DFT results

Task: estimate the DFT-r2SCAN result for Ca3AuN (calcium gold nitride) in Pnma.
Answer: DOS(E_F) 0.53 per eV per atom